Calculations on YAu₆In (Pmm2) with DFT-r2SCAN yield a mean Bader basin volume (Y) of 13.5 Å³, a mean Bader basin volume (Au) of 20.5 Å³ and a mean Bader basin volume (In) of 15.7 Å³.
Calculations on yttrium polyphosphate (P2₁/m) with DFT-r2SCAN yield a hydrostatic bulk modulus of 53.2 GPa.